formula & method & remark & relaxed-ion inverse interface capacitance [m²/F] & ΔEOT (relaxed ions) [Å] \\
\hline
MgAl$_2$O$_4$(100) [Fd$\bar{3}$m] on an Al(100) [Fm$\bar{3}$m] substrate & r2SCAN+rVV10 & an idealized interface; this method failed its lab check & 0.9 & 0.3 \\